DFT results

formula; space group; functional; result
Al2Zn; Cmcm; optB86b-vdW; cell volume V (Z = 8) 386.4 Å³
CaCl2HgO2Pb; Cm; MACE-MPA-0 (machine-learned potential); cell volume V (Z = 2) 304.9 Å³
MgO4Pt2; I4_1; r2SCAN meta-GGA; "cell volume V 318.4 Å³; number of atoms in the cell 28"
BaMgSe6Sn2; P-31m; r2SCAN meta-GGA; "cell volume V 305.5 Å³; number of formula units Z 1"
Ba3PdS5; P6_3/mcm; r²SCAN+rVV10; "cell volume V 440.8 Å³; number of atoms in the cell 18"
Mn2(CO3)(SO3); R3; r²SCAN+U; "cell volume V (hexagonal axes) 333.3 Å³; number of formula units Z 3"
HfNb2Ta2; R-3m; DFT (PBEsol); cell volume V (hexagonal axes, 15 atoms) 273.4 Å³
PSiSr; P4/nmm; HSE06 hybrid DFT; "cell volume V 152.0 Å³; number of atoms in the cell 6; volume per atom 25.33 Å³"
N6Ti3VW2; Amm2; MS2; "cell volume V 228.3 Å³; number of atoms in the cell 24"
Ag4Te4W; P-1; r²SCAN+rVV10; "cell volume V (Z = 4) 893.2 Å³; volume per atom 24.81 Å³"
LiO2; R-3m; r²SCAN+rVV10; "cell volume V (hexagonal axes, 9 atoms) 79.92 Å³; volume per atom 8.880 Å³"
CdMg7S6Se2; P3m1; DFT (PBEsol); "cell volume V 378.9 Å³; number of formula units Z 1; volume per atom 23.68 Å³"
MgSi3; P-6m2; DFT (PBE); "cell volume V 66.21 Å³; number of atoms in the cell 4; volume per atom 16.55 Å³"
AuCrTe2; R-3m; DFT (PBEsol); "cell volume V (hexagonal axes) 322.3 Å³; number of formula units Z 3"
CdNi2Y; P6_3/mmc; DFT (PBEsol); "cell volume V (8 atoms) 135.3 Å³; volume per atom 16.92 Å³"
Al6WO12; R-3; PET-OMat-S+D3(BJ) (machine-learned potential); cell volume V (hexagonal axes, 57 atoms) 524.5 Å³